{"formula": "Y₂PdAg", "sg": "P4/mmm", "xc": "BEEF-vdW", "cell volume (Z = 1) [Å³]": 93.10}
{"formula": "YFeScCrN₄", "sg": "Cmmm", "xc": "DFT (r2SCAN)", "unit cell volume (32 atoms) [Å³]": 344.6, "volume per atom [Å³]": 10.77}
{"formula": "BaAgPb₄", "sg": "Cmcm", "xc": "r²SCAN+rVV10", "cell volume V [Å³]": 727.2, "number of formula units Z": 4}
{"formula": "Ag2CeYSe4", "sg": "C2/m", "xc": "DFT (PBEsol)", "unit cell volume [Å³]": 374.9, "number of atoms in the cell": 16, "volume per atom [Å³]": 23.43}
{"formula": "MgLa2VO6", "sg": "R-3", "xc": "DFT (PBEsol)", "unit-cell volume (hexagonal axes, 30 atoms) [Å³]": 350.3}
{"formula": "Y₆AsO₁₂", "sg": "R3̄", "xc": "DFT (r2SCAN)", "cell volume V (hexagonal axes, 57 atoms) [Å³]": 746.1}
{"formula": "LiSnVCl₆", "sg": "P3̄1c", "xc": "r²SCAN+U", "cell volume V [Å³]": 431.5, "number of formula units Z": 2}
{"formula": "LiAgPdF₆", "sg": "P3̄1c", "xc": "DFT (r2SCAN)", "unit cell volume [Å³]": 235.4, "number of formula units Z": 2, "volume per atom [Å³]": 13.08}
{"formula": "Ag2InAlSe4", "sg": "Aem2", "xc": "DFT (PBEsol)", "unit cell volume [Å³]": 825.7, "number of formula units Z": 4}
{"formula": "Nb₆Mn₅Ru", "sg": "Immm", "xc": "DFT (PBEsol)", "cell volume V [Å³]": 339.9, "number of atoms in the cell": 24, "volume per atom [Å³]": 14.16}
{"formula": "spinel MgAl₂Se₄", "xc": "r²SCAN+rVV10", "cell volume V (Z = 8) [Å³]": 1234}
{"formula": "Mn", "sg": "Im-3m", "xc": "DFT (r2SCAN)", "cell volume (2 atoms) [Å³]": 29.86, "volume per atom [Å³]": 14.93}
{"formula": "V₄Pd", "sg": "Fmmm", "xc": "PET-OMat-S (machine-learned potential)", "cell volume (20 atoms) [Å³]": 276.4}
{"formula": "Al₄AsSb₃", "sg": "Amm2", "xc": "DFT (r2SCAN)", "volume of the unit cell [Å³]": 444.9, "number of formula units Z": 2}
{"formula": "ZnAlInO₄", "sg": "Imma", "xc": "vdW-DF", "cell volume (Z = 4) [Å³]": 335.7, "volume per atom [Å³]": 11.99}
{"formula": "NbCo₂Al", "sg": "P4/mmm", "xc": "PET-OMat-S (machine-learned potential)", "unit-cell volume [Å³]": 51.70, "number of atoms in the cell": 4}